Calculated properties

[r²SCAN+rVV10] YAgTe2 (P3m1, No. 156): density = 5.99 g/cm³, energy above competing phases = 31 meV/atom, cohesive energy = 4.18 eV/atom [experimental value: density 6.6 g/cm³ (trigonal, CuScS2 type, X-ray)]
[r²SCAN+rVV10] aluminium thiophosphate (I222, No. 23): density = 2.11 g/cm³, energy above competing phases = 10 meV/atom, cohesive energy = 3.94 eV/atom
[r2SCAN] LaCuV2O7Cl (P4/mmm, No. 123): density = 4.848 g/cm³, mean distance to the nearest neighbour = 1.947 Å, lattice constant a = 3.667 Å, lattice constant c = 11.51 Å, mean distance from the V site to its 6 nearest neighbours = 1.899 Å
[r2SCAN] TaPt2 (Immm): density = 20.03 g/cm³, energy above competing phases = 18 meV/atom, cohesive energy = 7.20 eV/atom, states at Fermi level = 0.50 per eV per atom